Calculated properties

compound	space group	method	result
C7H2F4N2O	P21/c	r2SCAN+rVV10 shifted to the HSE06 gap	direct optical absorption onset E_onset at 1 μm⁻¹ 5.22 eV; calculated blueshift of the absorption onset from the bandgap 0.47 eV; direct optical absorption onset E_onset at 10 μm⁻¹ 5.25 eV; α at 589 nm (direct transitions only) 0.00 per μm; theoretical maximum power conversion efficiency of a 0.5 μm thick solar cell from direct absorption 0.0 %
Ti6N	P-31m, No. 162	r2SCAN meta-GGA	r.m.s. velocity on the Fermi surface 1.97 10⁵ m/s; ħω_p,a 2.06 eV; plasma frequency along the b axis 2.06 eV; plasma frequency along the c axis 2.58 eV
sulfur(IV) oxide	C2/c, No. 15	rVV10	minimum optical phonon frequency ω_min at the Γ point (imaginary modes negative) -313.7 1/cm
BaInGa3	I4mm, No. 107	r2SCAN meta-GGA	reflectance dip wavelength 570 nm; dip reflectivity R_dip 57 %